Simulation summary

MoP4 in C2/c | HSE06 | conventional cell volume 319.3 Å³ | number of atoms in the cell 20
CuPt-ordered InGaAs$_2$ | r2SCAN | conventional cell volume (hexagonal axes, 12 atoms) 307.3 Å³ | volume per atom 25.61 Å³
O3-LiMoO$_2$ | r2SCANh | conventional cell volume (hexagonal axes, Z = 3) 105.6 Å³
Al1 Au1 Nb1 in I4mm, tetragonal | r2SCAN | conventional cell volume 99.36 Å³ | number of atoms in the cell 6